Simulation summary

Q: What does r²SCAN+U give for Os$_2$NiK$_3$O$_9$ (P$\bar{3}$m1)?
A: The energy above the hull (EAH) is 39 meV/atom, the density of states at the Fermi level is 0.17 per eV per atom, the unrenormalised electronic heat capacity coefficient is 6.1 mJ/(mol K²), the volumetric mass density is 6.47 g/cc and the E$_{form}$ (SOC) is -1.505 eV per atom.

Q: What does DFT (r2SCAN) give for Sn$_2$Ir (Cmce)?
A: The energy above the hull (EAH) is 26 meV/atom, the cohesion energy is 4.82 eV per atom, the density of states at the Fermi level is 0.28 per eV per atom, the unrenormalised electronic heat capacity coefficient is 1.98 mJ/(mol K²), the volumetric mass density is 11.54 g/cc and the E$_{form}$ (SOC) is -0.253 eV per atom.